Computed values

Task: estimate the DFT-r2SCAN result for WGeSi (I4mm).
Answer: total spin moment 0.00 μB/formula unit

Task: estimate the r2SCAN+U result for monoclinic Mn2GeO5 (C2/c).
Answer: total spin moment 0.00 μB/formula unit

Q: What does r2SCAN+U give for trigonal Na2V(PO4)2 (P-3) (remark: the magnetic order is undecided)?
A: The total spin moment is 1.00 μB/formula unit.

Q: What does r2SCAN+D4 give for triclinic H4P2O2 (P1)?
A: The total spin moment is 0.00 μB/formula unit.